Simulation summary

| Compound | Space group | Method | Result |
|---|---|---|---|
| C4Li3Ni2O12 | No. 1 | r2SCAN+U | energy above the convex hull 88 meV per atom; crystal density 2.82 g/cc |
| I6K2PuRb | No. 146 | r2SCAN+rVV10 | energy above the convex hull 55 meV per atom; cohesive energy Ec 3.07 eV atom⁻¹; crystal density 4.01 g/cc; spin-orbit-corrected formation energy per atom -1.537 eV atom⁻¹ |